Computed values

When tetragonal lanthanum gold nitride (LaAuN) (space group I4/mmm) is calculated with HSE06, the calculated smallest direct gap is 0.63 eV, the calculated E$_g$ (with SOC) is 0.49 eV and the calculated minimum vertical band gap in the presence of SOC is 0.57 eV.
When tetragonal RuPd$_4$ intermetallic (space group I4/m) is calculated with r2SCAN, the electric field gradient V$_{zz}$ at Ru is -0.66 ×10²¹ V/m², the EFG asymmetry parameter η at the Ru site is 0.05, the magnitude of C$_Q$(Ru) is 7.31 MHz, the highest Ru NQR frequency is 2.19 MHz, the electric field gradient V$_{zz}$ at Pd is -2.77 ×10²¹ V/m² and the EFG asymmetry parameter η at the Pd site is 0.73.
When rhombohedral Ca$_2$NH (calcium nitride hydride) (space group R$\bar{3}$m) is calculated with LDA, the calculated direct band gap is 1.988 eV.
We ran r2SCAN+D4 on rhombohedral LiB$_2$C$_2$ (space group R$\bar{3}$m) and found that its formation enthalpy is -0.03 eV per atom.
When hexagonal zirconium copper germanide (Zr$_5$CuGe$_3$) (space group P6$_3$/mcm) is calculated with r2SCAN, the unscreened free-electron (Drude) plasma energy is 3.01 eV, the unscreened plasma energy (minimum over polarisation directions) is 2.11 eV, the lowest plasmon frequency is 17.15 eV, the opaque-surface solar absorptance α$_{sol}$ is 48 %, the fraction of daylight transmitted by a 10-nm-thick film is 26 % and the width of the hyperbolic region is 0.00 eV.
When tetragonal iron cobalt silicide (Fe$_3$Co$_4$Si) (space group I$\bar{4}$m2) is calculated with r2SCAN, the volume is 11.2 Å^3/atom.
When hexagonal LaNiPH$_2$ (space group P6$_3$/mmc) is calculated with HSE06, the calculated energy gap is 0.00 eV.
We ran r2SCAN on monoclinic zirconium oxide (Zr$_5$O$_2$) (space group C2/c) and found that its Zr 4d orbital occupancy per atom is 2.9, its occupied Zr 4d band centre relative to E$_F$ is -1.79 eV, its O 2p orbital occupancy per atom is 4.8 and its occupied O 2p band centre relative to E$_F$ is -7.02 eV.
We ran r2SCAN+rVV10 on triclinic GaC$_5$NH$_5$I$_3$ (space group P$\bar{1}$) and found that its effective mass of holes in the [1$\bar{1}$0] direction is 2.8 m0 and its hole effective mass at 12° from [110] is 42 m0.
When Ruddlesden-Popper SrLa$_2$Al$_2$O$_7$ (space group I4/mmm) is calculated with r2SCAN, the effective mass of electrons in the (001) plane is 0.72 m0 and the electron m* (∥ c) is 2.3 m0.
We ran WC on rhombohedral Ta$_5$C$_3$As$_2$ (space group R$\bar{3}$m) (using the Ta$_5$C$_3$P$_2$ cell parameters) and found that its electronic density of states near the Fermi level (within about 0.2 eV) is 0.387 states/eV per atom.
When Mn2FeCr3O8 (space group R-3m) (at 600 K) is calculated with r2SCAN+U, the cutoff frequency for 50% of the phonon heat transport is 77 1/cm and the cutoff frequency for 90% of the phonon heat transport is 229 1/cm.
When tetragonal niobium molybdenum antimonide (Nb$_4$MoSb$_4$) (space group I4/m) is calculated with r2SCAN (remark: metallic, and in good metals electrons carry most of the heat), the Pugh ratio (K/G) is 1.59, the longitudinal sound velocity v$_L$ is 4.54 km s⁻¹, the v$_t$ is 2.65 km s⁻¹, the average sound velocity is 2.94 km s⁻¹, the characteristic Debye temperature Θ is 316 K and the theoretical minimum κ$_L$ is 0.71 W/m·K.
We ran HSE12s on Zn incorporated on the Ta sublattice in 1T-tantalum disulfide (space group P$\bar{3}$m1) (11.1% Zn doping) and found that its electronic density of states near the Fermi level (within about 0.4 eV) is 0.327 states/eV per atom.
When tetragonal SrPt$_2$Bi$_4$ intermetallic (space group P4$_2$/mnm) is calculated with r2SCAN+rVV10, the unscreened free-electron (Drude) plasma energy is 3.38 eV, the unscreened plasma energy (minimum over polarisation directions) is 3.07 eV, the lowest plasmon frequency is 11.64 eV, the quasi-static Q$_{LSPR}$ (−ε$_1$/ε$_2$) at 633 nm is 0.22, the opaque-surface solar absorptance α$_{sol}$ is 41 % and the fraction of daylight transmitted by a 10-nm-thick film is 23 %.
When Sc4Ag2ZnGa (space group R-3m) is calculated with r2SCAN, the incompressibility is 87 GPa.